Q: What does DFT-r2SCAN give for BaMg2AgAu4 in No. 166?
A: The energy above hull is 105 meV/atom, the cohesive energy is 3.26 eV/atom, the states at Fermi level is 0.31 per eV per atom, the unenhanced Sommerfeld coefficient is 5.84 mJ/(mol K²), the density is 9.99 g/cm³ and the formation energy with spin-orbit coupling is -0.504 eV/atom.